HSEsol predicts that Na<sub>3</sub>Sr<sub>3</sub>P<sub>2</sub>Sb (P31m) has a computed widest DOS gap near the Fermi level E<sub>F</sub> of 1.534 eV and a computed ε(lowest unoccupied) − ε(highest occupied) of 1.534 eV.
r²SCAN0 predicts that neutral V<sub>H</sub> (1-fold site) in K<sub>3</sub>PdH<sub>5</sub> (P4/mbm) (36-atom supercell) has a computed widest DOS gap near the Fermi level E<sub>F</sub> of 2.635 eV, a computed ε(lowest unoccupied) − ε(highest occupied) of 2.635 eV, a total spin magnetic moment of the cell of 1 μB and a highest spin moment of any atom of 0.219 μB.